amorphous Hf84Lu16 oxynitride with 50% N
functional: r2SCAN+rVV10
remark: a learned potential made the glass
vibrational entropy at 300 K: 2.60 k_B per atom
zero-point energy per atom: 65.6 meV per atom